Computed values

crystal  symmetry  theory  remark  result
ZnCdS2  Cm, monoclinic  r2SCAN meta-GGA  -  unit-cell volume 356.4 Å³; number of formula units Z 4
ZnAg2Li4Si  R3m, rhombohedral  DFT (PBEsol)  -  cell volume V (hexagonal axes, 24 atoms) 344.6 Å³
Al5Co4Ru  P4/mmm, tetragonal  MACE-MPA-0 (machine-learned potential)  -  unit cell volume 120.3 Å³; number of formula units Z 1
Mo3TiS8  P-6m2, hexagonal  GFN1-xTB (tight binding)  doubtful: it relaxed to a cell whose proportions differ from the given one's by over 8%  conventional cell volume (Z = 1) 213.6 Å³; volume per atom 17.80 Å³
CuLaO3  Pnma, orthorhombic  r2SCAN meta-GGA  -  unit-cell volume 229.6 Å³; number of formula units Z 4
Ta2Mo2CN3  Pmm2  MACE-MPA-0 (machine-learned potential)  -  volume of the conventional unit cell (Z = 1) 84.89 Å³
PdHfSi  Pnma, orthorhombic  PET-MAD-S 1.6 (machine-learned potential)  -  unit cell volume (12 atoms) 192.3 Å³
η-Mn3N2  -  r²SCAN+rVV10  -  unit cell volume (10 atoms) 104.5 Å³
Be2RbBO3F2  R32, rhombohedral  PET-OMat-S+D3(BJ) (machine-learned potential)  -  unit cell volume (hexagonal axes) 341.5 Å³; number of atoms in the cell 27; volume per atom 12.65 Å³
MgGeN2  I-42d, tetragonal  r2SCAN meta-GGA  -  unit cell volume 187.5 Å³; number of atoms in the cell 16
Zr4C2AsSe  P-6m2, hexagonal  r2SCAN meta-GGA  -  conventional cell volume 132.0 Å³; number of formula units Z 1; volume per atom 16.50 Å³
HgNaP  P4/nmm, tetragonal  MACE-MPA-0 (machine-learned potential)  -  unit cell volume (Z = 2) 142.4 Å³
Co3Ge  Pm-3m, cubic  HSE12s  -  cell volume V (Z = 1) 50.97 Å³
2H-SnS2  -  optB88-vdW  -  unit cell volume 70.50 Å³; number of atoms in the cell 3; volume per atom 23.50 Å³
NaB2F7  C2, monoclinic  DFT (PBE)  -  cell volume (20 atoms) 290.2 Å³
Ge2PtS2Te  P3m1, trigonal  rev-vdW-DF2  -  conventional cell volume (6 atoms) 125.4 Å³
monoclinic InSe  -  PET-OMAD-S+D3(BJ) (machine-learned potential)  -  unit cell volume 190.1 Å³; number of formula units Z 4
Al4B2N2As3P  P1, triclinic  HSE06 hybrid DFT  -  unit-cell volume 177.3 Å³; number of formula units Z 1; volume per atom 14.77 Å³
Ni2PO4F  C2/m, monoclinic  r²SCAN+U  -  conventional cell volume 379.5 Å³; number of formula units Z 4
SnCaNa2STe3  Cm, monoclinic  HSE06 hybrid DFT  -  unit cell volume (Z = 2) 600.5 Å³
SnGaFe2Pr  I4mm, tetragonal  DFT-LDA  -  unit cell volume (10 atoms) 178.6 Å³
AlInCu2O4  C2/m, monoclinic  SevenNet-l3i5+D3(BJ) (machine-learned potential)  -  conventional cell volume 190.4 Å³; number of formula units Z 2; volume per atom 11.90 Å³
Ga5Os3Y4  Amm2, orthorhombic  DFT (PBE)  -  volume of the unit cell 446.2 Å³; number of formula units Z 2; volume per atom 18.59 Å³
Cr2YAs3  Cmcm, orthorhombic  r²SCAN+rVV10  -  cell volume V 444.5 Å³; number of formula units Z 4
CuLaSrH6  P3m1, trigonal  r²SCANh  -  unit cell volume 98.46 Å³; number of formula units Z 1
TiZr3S2Se6  C2/m, monoclinic  rev-vdW-DF2  -  cell volume V 568.1 Å³; number of atoms in the cell 24
Zn16Cu7Zr6  Fm-3m, cubic  DFT (PBEsol)  -  cell volume V 1694 Å³; number of atoms in the cell 116; volume per atom 14.60 Å³
Sb2S3  C2/m, monoclinic  rev-vdW-DF2  -  unit cell volume (20 atoms) 494.0 Å³; volume per atom 24.70 Å³
Fe2NdGe2  I4/mmm, tetragonal  r2SCAN meta-GGA  -  volume of the conventional unit cell (Z = 2) 175.6 Å³
orthorhombic FeSi2  -  B3LYP  -  cell volume (48 atoms) 600.0 Å³
LT-PtTiGe  -  DFT (PBEsol)  -  unit cell volume 207.3 Å³; number of atoms in the cell 12
Y3GeC  Cmcm, orthorhombic  r2SCAN meta-GGA  -  volume of the unit cell 445.2 Å³; number of formula units Z 4